First-principles data

1. I4/mcm Ta2B(001) on Pnnm OsP2(101): r2SCAN+rVV10 with HSE06 band edges (remark: this method failed a lab check: a barrier's change between two metals on one substrate) Schottky barrier height for electrons 0.57 eV, Schottky barrier height for holes 0.81 eV
2. TiAl3(001) contact to NbFeSb(100): r2SCAN+rVV10 with HSE06 band edges (remark: this method failed a lab check: a barrier's change between two metals on one substrate) Schottky barrier height for electrons 0.485 eV, Schottky barrier height for holes 0.771 eV
3. diamond(111)–TaV2 interface: r2SCAN with HSE06 band edges (remark: this method failed its lab check) Schottky barrier height for electrons 3.57 eV, Schottky barrier height for holes 1.73 eV
4. β-Ga2O3(100)–WRh3 interface: r2SCAN with HSE06 band edges (remark: this method failed its lab check) Schottky barrier height for electrons 0.29 eV, Schottky barrier height for holes 3.89 eV
5. NbRu(111) contact to KPrS2(10-14): r2SCAN+rVV10 with HSE06 band edges (remark: this method failed a lab check: a barrier's change between two metals on one substrate; 4f levels left out) Schottky barrier height for electrons 0.53 eV, Schottky barrier height for holes 2.54 eV
6. Yb(100) contact to RbLaO2(10-14): r2SCAN+rVV10 with HSE06 band edges (remark: this method failed a lab check: a barrier's change between two metals on one substrate) Schottky barrier height for electrons 0.05 eV, Schottky barrier height for holes 4.70 eV
7. Au(100) contact to Rb2HgO2(001): r2SCAN+rVV10 with HSE06 band edges (remark: this method failed a lab check: a barrier's change between two metals on one substrate) Schottky barrier height for electrons 2.66 eV, Schottky barrier height for holes 0.733 eV
8. TaN(10-10) [P-6m2] contact to SrAs(10-10): r2SCAN+rVV10 with HSE06 band edges (remark: this method failed a lab check: a barrier's change between two metals on one substrate) Schottky barrier height for electrons 0.09 eV, Schottky barrier height for holes 0.48 eV
9. Hf4CuSi4 on InGaP2(001): r2SCAN with HSE06 band edges (remark: this method failed its lab check) Schottky barrier height for electrons 0.55 eV, Schottky barrier height for holes 1.19 eV
10. Fm-3m LaTe(100) on Pca21 ZrO2(100): r2SCAN+rVV10 with HSE06 band edges (remark: this method failed a lab check: a barrier's change between two metals on one substrate) Schottky barrier height for electrons 0.50 eV, Schottky barrier height for holes 5.00 eV
11. Si(100)–CoSi2 interface, with Ge segregated at the interface: r2SCAN with HSE06 band edges (remark: this method failed a lab check: a barrier's change on adding atoms) Schottky barrier height for electrons 0.607 eV, Schottky barrier height for holes 0.512 eV
12. YMg(110) contact to LiNbO3(11-20): r2SCAN+rVV10 with HSE06 band edges (remark: this method failed a lab check: a barrier's change between two metals on one substrate) Schottky barrier height for electrons 0.44 eV, Schottky barrier height for holes 4.60 eV